First-principles data

InLa3I3 [Pm-3m, no. 221] was studied in r2SCAN+rVV10, where its unit cell volume (7 atoms) equals 269.4 Å³.